Fe4Co3 (space group #160) was studied in DFT (r2SCAN), where its real permittivity ε′ at 633 nm equals -3.2 and its imaginary relative permittivity (2nk) at 633 nm equals 18.

Within DFT (r2SCAN), Zr3CoAl3Si2 (space group #189) is found to have a real permittivity ε′ at 633 nm of 5.1 and an imaginary relative permittivity (2nk) at 633 nm of 24.